Calculated properties

According to HSE06 with spin–orbit coupling, positive charge carriers (holes) in In1 S6 Sc3 in R3, #146 has a highest power factor normalised by the relaxation time at 300 K with a Seebeck coefficient of magnitude no less than 100 microvolts per K of 7.6 ×10¹⁰ W/(m K² s).
At the HSE level, Mg6 Se1 Te5 in C2/m, #12 shows a shortest bond length from Mg to its first coordination sphere of 2.802 Å and a longest Mg bond length in the first coordination shell of 3.042 Å.
According to r²SCAN, Au1 Sn1 Zn1 Zr1 in Pmmm, #47 has a closest Au–Zn contact distance of 2.95 Å and a closest Zr–Sn contact distance of 2.95 Å.
At the r²SCAN level, As1 Mn5 in C2/m, #12 shows a worst-axis resistivity scaling figure of merit ρ_0 × λ of 34.1 ×10⁻¹⁶ Ω m².